| compound | symmetry | system | functional | remark | formation energy (EF = Eg/2) [eV] |
|---|---|---|---|---|---|
| Ge(SO3)2 | P21/c | Sb on Ge's site, in the growth that favours it most | r2SCAN with HSE06 band edges | - | 1.43 |
| monoclinic ordered Cd0.5Zn0.5Se | Cm | zinc-site aluminum, site 2a at 0.49 0 0.48, in the growth that favours it most | r2SCAN+rVV10 with HSE06 band edges | - | -0.43 |
| spinel CdSc2Se4 | - | cadmium-site samarium, in the growth that favours it most | r2SCAN+rVV10 with HSE06 band edges | - | 0.62 |
| 27R-SiC | R3m | interstitial H, in the growth that favours it most | r2SCAN with HSE06 band edges | - | 2.77 |
| monoclinic O4 Y2 Zn1 | C2/m | yttrium vacancy, site 4i at 0.11 0 0.45, in the growth that favours it most | r2SCAN with HSE06 band edges | - | 2.47 |
| ZnSiAsP | Cc | Si vacancy, in the growth that favours it most | r2SCAN with HSE06 band edges | further charges may be stable | 2.31 |
| perovskite LaScO3 | - | scandium vacancy, in the growth that favours it most | r2SCAN with HSE06 band edges | - | 0.45 |
| orthorhombic Li2 Mg2 O12 S3 | Pbcn | hydrogen interstitial, in the growth that favours it most | r2SCAN with HSE06 band edges | - | 1.92 |